Computed values

We ran GGA-PBE on hexagonal tungsten vanadium nitride (WVN<sub>2</sub>) (P6<sub>3</sub>/mmc, #194) and found that its volume of the unit cell is 75.60 Å³ and its number of formula units Z is 2. When monoclinic lanthanum tin tantalum oxide (LaSnTaO<sub>6</sub>) (P2<sub>1</sub>/m, #11) is calculated with r2SCAN+rVV10, the volume of the unit cell is 474.1 Å³ and the number of formula units Z is 4. When SnSi4C5 (Imm2) is calculated with HSE, the unit cell volume is 224.7 Å³ and the number of formula units Z is 2. We ran HSE on tetragonal intermetallic Co<sub>4</sub>Al<sub>3</sub>Sn (P4/mmm, #123) and found that its cell volume is 95.85 Å³ and its number of atoms in the cell is 8. When CaZnSb2 (I4/mmm) is calculated with r²SCAN, the cell volume is 413.8 Å³, the number of formula units Z is 4 and the volume per atom is 25.86 Å³. We ran DFT-LDA on orthorhombic CSi<sub>7</sub> (Pmm2, #25) and found that its cell volume (8 atoms) is 135.0 Å³. When tetragonal intermetallic MgZr<sub>2</sub>Ti (P4/mmm, #123) is calculated with EAM (force field), the cell volume V is 84.60 Å³ and the number of atoms in the cell is 4. When orthorhombic intermetallic Ti<sub>3</sub>Ga (Pmmn, #59) is calculated with PET-OMAD-S (machine-learned potential), the volume of the unit cell is 126.1 Å³ and the number of atoms in the cell is 8.